At the r2SCAN+rVV10 level, orthorhombic In3AsS2 [Immm] shows a total magnetic moment per formula unit of 0.00 μB.